DFT results

crystal & symmetry & system & functional & median mean free path of heat carriers [nm] & median heat-carrier speed [km/s] & median lifetime of the phonons responsible for heat conduction [ps] \\
\hline
Ge1 I6 K2 O18 & R-3, rhombohedral & calculated at 600 K & r2SCAN & 6.4 & 2.0 & 3.0 \\
As2 Ge1 O7 & P-1, triclinic & calculated at 600 K & r2SCAN & 15 & 3.1 & 4.7 \\
ordered MgSe$_{0.5}$S$_{0.5}$ & P3m1, trigonal & calculated at 300 K & r2SCAN & 78 & 2.5 & 31 \\
B1 O8 P2 Rb1 Zn1 & P-1, triclinic & calculated at 300 K & r2SCAN & 10 & 2.2 & 4.4 \\
Ir5 Sn7 & I4mm, tetragonal & calculated at 600 K & r2SCAN & 14 & 2.2 & 6.3 \\
rosiaite-type CaSb$_2$O$_6$ & - & calculated at 600 K & r2SCAN & 19 & 3.0 & 5.9 \\
Au1 Cu1 S2 Se2 & P2$_1$/m, monoclinic & calculated at 300 K & r2SCAN & 69 & 1.9 & 34 \\
Cu1 P3 Si2 & Imm2, orthorhombic & calculated at 600 K & r2SCAN & 130 & 3.8 & 30 \\
Li3AlN2 & Ia-3 & at 300 K & r2SCAN & 45 & 6.2 & 6.4 \\
Bi1 Ga1 O3 & Pcca, orthorhombic & calculated at 600 K & r2SCAN & 4.5 & 2.0 & 2.9 \\
Au1 Bi1 O3 & Pnma, orthorhombic & calculated at 300 K & r2SCAN+rVV10 & 33 & 1.9 & 16 \\
B1 Ca3 N3 & P4/mmm, tetragonal & calculated at 600 K & r2SCAN & 8.4 & 3.6 & 2.3 \\